{"formula": "CsK3Bi2O5", "sg": "Cm", "xc": "r2SCAN meta-GGA", "electron density of states mass [m_e]": 3.5, "effective density of conduction states at 300 K [per cm³]": 1.6e+20, "distance to the next conduction band [eV]": 0.25, "hole mass [m_e]": 3.7, "hole density of states mass [m_e]": 3.9, "effective density of valence states at 300 K [per cm³]": 1.9e+20}
{"formula": "TaV₃C₄", "sg": "Pm-3m", "xc": "RPA@r2SCAN", "remark": "doubtful: it includes the strain energy of another functional's geometry", "energy of formation [eV per atom]": -0.50}